compound, symmetry, case, functional, remark, result
C2CaN2S2, C2/c, -, r²SCAN, -, specific heat at constant volume at 298 K 0.824 J/(g K)
AuCa2Pd, Fm-3m, "(110) face, film 5.0 angstroms in thickness", BEEF-vdW, doubtful: it includes the strain energy of another functional's geometry, surface energy γ 0.6 J m⁻²